KBOS (P-6) / LDA / formation enthalpy: -1.7 eV atom⁻¹
SnGeS2 (Cm) / GW (G0W0 from r2SCAN) / theoretical electronic band gap: 1.7 eV